AgRbTe in P6$_{3}$/mmc
functional: r2SCAN
unit cell volume: 207.2 Å³
number of atoms in the cell: 6

Hf$_{2}$CSi in P6$_{3}$/mmc
functional: HSE06
unit cell volume (8 atoms): 123.6 Å³

Zr3HfO8 in Amm2
functional: PBE
cell volume (24 atoms): 275.2 Å³
volume per atom: 11.47 Å³

FeTi in Pm-3m
functional: PBE
volume of the unit cell: 25.79 Å³
number of atoms in the cell: 2
volume per atom: 12.89 Å³

calcium ferrate(IV) in Pnma
functional: r2SCAN
volume of the conventional unit cell (20 atoms): 210.6 Å³

HfTe in P-6m2
functional: r2SCAN
cell volume (Z = 1): 46.90 Å³
volume per atom: 23.45 Å³

AuPdMg in Pnma
functional: r2SCAN
cell volume V: 194.8 Å³
number of formula units Z: 4

ZrHfCa$_{2}$SbP$_{3}$ in Pm
functional: r2SCAN
volume of the unit cell: 182.3 Å³
number of formula units Z: 1
volume per atom: 22.79 Å³

wurtzite zinc(II) sulfide
functional: PET-OMAD-S (machine-learned potential)
unit cell volume: 76.91 Å³
number of formula units Z: 2

GaAl$_{2}$Zr in I4/mmm
functional: PET-OMAD-S (machine-learned potential)
unit cell volume (Z = 2): 137.7 Å³

wurtzite cadmium(II) selenide
functional: LDA
unit cell volume: 108.0 Å³
number of formula units Z: 2

HfSn2 in P6222
functional: PET-OMat-S (machine-learned potential)
unit-cell volume: 205.4 Å³
number of formula units Z: 3
volume per atom: 22.82 Å³

Hf$_{3}$S$_{5}$ in P-1
functional: r2SCAN+rVV10
unit cell volume (Z = 4): 658.6 Å³

In$_{3}$Co$_{2}$Ni in P4/mmm
functional: HSE06
remark: doubtful
cell volume V (Z = 1): 98.46 Å³
volume per atom: 16.41 Å³

ordered Ga$_{0.5}$Al$_{0.5}$As in P3m1
functional: SevenNet-0+D3(BJ) (machine-learned potential)
unit-cell volume: 91.53 Å³
number of atoms in the cell: 4

CoNb$_{4}$Ge$_{3}$ in I4/mcm
functional: r2SCAN
cell volume (32 atoms): 502.7 Å³